DFT results

At the PET-MAD-S 1.6 (machine-learned potential) level, B4PAsSb2 (Pmm2) (at 6 GPa) shows a lowest ω_opt(Γ) (< 0 if imaginary) of 113.0 cm-1.

According to DFT (r2SCAN), Co3MnN4 (I-42m) has a real part of the dielectric function at 633 nm of -2.1 and an imaginary permittivity ε″ at 633 nm of 22.